First-principles data

When Cl incorporated on the S sublattice in hexagonal ordered InSe<sub>0.75</sub>S<sub>0.25</sub> (P6<sub>3</sub>mc, #186) (1 of 6 replaced) is calculated with r2SCAN+D3(BJ), the theoretical widest gap near the Fermi level is 0.745 eV and the theoretical gap between filled and empty levels is 0.000 eV. We ran r2SCAN with spin–orbit coupling on CrCo3Ni4 (I4/mmm) and found that its orbital moments (spins along c, Ni) is 0.032 μB and its orbital moments (spins along a, Ni) is 0.025 μB. We ran DFT-r2SCAN on Y2Zr3Si4 (P21/c) and found that its reflectance (450 nm) is 42 %, its reflectance (550 nm) is 44 %, its reflectance (633 nm) is 46 % and its reflectance (650 nm) is 46 %. When hexagonal ordered Rb<sub>0.5</sub>Na<sub>0.5</sub>Tl<sub>2</sub> (P6/mmm, #191) is calculated with DFT-r2SCAN, the permittivity at 633 nm (ε1) is -9.9 and the permittivity at 633 nm (ε2) is 22. When triclinic C<sub>20</sub>H<sub>15</sub>BrN<sub>2</sub>OS (P-1, #2) is calculated with r2SCAN+rVV10, the energy above hull is 240 meV/atom, the cohesive energy is 5.18 eV/atom and the density is 1.61 g/cm³. When tetragonal Rb<sub>2</sub>TeBr<sub>4</sub>I<sub>2</sub> (I4/m, #87) is calculated with DFT-HSE06, the lowest optical phonon at the zone centre (negative if imaginary) is 20.90 cm⁻¹. When tetragonal Rb<sub>2</sub>PtH<sub>4</sub> (I4/mmm, #139) is calculated with DFT-HSE06, the volume is 21 Å³ per atom. When hexagonal La<sub>2</sub>PdCuGe<sub>2</sub> (P-6m2, #187) is calculated with DFT-r2SCAN, the density of states within about 0.2 eV of the Fermi level is 0.488 states/eV per atom. We ran DFT-r2SCAN on orthorhombic YCoGa (Pnma, #62) and found that its net moment is 0.0 μB per atom. We ran DFT-r2SCAN on cubic FeBe<sub>4</sub>Ge (F-43m, #216) and found that its net moment is 0.0 μB per atom. We ran DFT-PBEsol on a tetragonal Ti<sub>3</sub>VCo<sub>4</sub>(110) slab (P4/mmm, #123) (4.1 Å thick film) and found that its density of states within about 0.2 eV of the Fermi level is 0.987 states/eV per atom and its largest spin moment on one atom is 0.000 μB. We ran DFT-HSE06 on holes trapped by the film itself in amorphous O-Al-Hf (25 at.% Al and 12.5 at.% Hf, balance O) (remark: this method failed its lab check; a learned potential made the glass) and found that its standard deviation over sites of the transition level above valence band (+2/+1) is 0.42 eV, its standard deviation over sites of the transition level above valence band (+1/0) is 0.22 eV and its standard deviation over sites of the transition level above valence band (+2/0) is 0.18 eV. We ran r2SCAN+U on triclinic BaCrP<sub>2</sub>O<sub>7</sub> (P-1, #2) and found that its rms displacement at 298 K (P, a) is 0.081 Å, its rms displacement at 298 K (P, b) is 0.095 Å, its rms displacement at 298 K (P, c) is 0.074 Å, its rms displacement at 298 K (O, a) is 0.107 Å, its rms displacement at 298 K (O, b) is 0.120 Å and its rms displacement at 298 K (O, c) is 0.095 Å. When tetragonal NiAgZn<sub>6</sub> (P4/mmm, #123) is calculated with DFT-r2SCAN, the resistivity times mean free path along worst axis is 13.0 ×10⁻¹⁶ Ω m². We ran DFT-r2SCAN on rhombohedral lutetium carbodiimide (R-3c, #167) (temperature: 300 K) and found that its median speed (heat carriers) is 2.0 km/s. When RbBiCr2O8 (Pnna) is calculated with DFT-r2SCAN, the electron mass (along a) is 0.87 m_e and the electron mass (along c) is 2.0 m_e. When tetragonal ordered In<sub>0.5</sub>Ga<sub>0.375</sub>Al<sub>0.125</sub>As (P-4m2, #115) (uniaxial strain ∥ [110]: -3%) is calculated with DFT-r2SCAN, the theoretical band gap is 0.4 eV. When Ta2Ga3Al4 (C2/m) is calculated with DFT-r2SCAN, the states at the Fermi level per eV per atom of its element (Ta 5d) is 0.72, the states at the Fermi level per eV per atom of its element (Ga 4s) is 0.032, the states at the Fermi level per eV per atom of its element (Ga 4p) is 0.18 and the states at the Fermi level per eV per atom of its element (Al 3p) is 0.14. When monoclinic Sm<sub>2</sub>NiMnO<sub>6</sub> (P2<sub>1</sub>/c, #14) is calculated with r2SCAN+U, the bulk over shear modulus is 2.13, the longitudinal sound speed is 6.33 km/s, the transverse sound speed is 3.40 km/s, the mean sound speed is 3.80 km/s, the Debye temperature is 505 K and the minimum lattice thermal conductivity is 1.5 W/(m K). We ran r2SCAN+U and HSE06 on monoclinic Ca<sub>2</sub>Mn<sub>3</sub>O<sub>8</sub> (C2/m, #12) and found that its highest polar longitudinal frequency is 740 cm-1. We ran DFT-r2SCAN on tetragonal CaFe<sub>4</sub>Sn<sub>6</sub> (I-42m, #121) and found that its theoretical band gap is 0.0 eV. We ran derived from HSE06 and from an estimate of the branch point (r2SCAN) on monoclinic Cd<sub>2</sub>GeON<sub>2</sub> (Cc, #9) and found that its shifted height of the branch point above the conduction-band bottom is 0.55 eV. We ran r2SCAN with spin–orbit coupling on BaFeZnGa₂ (#123) and found that its magnetic anisotropy constant is 0.055 MJ/m³ and its magnetic anisotropy energy is 0.037 meV per magnetic atom. When orthorhombic Nb<sub>2</sub>TiC<sub>3</sub> (Immm, #71) is calculated with SOGGA, the density of states within about 0.2 eV of the Fermi level is 0.324 states/eV per atom.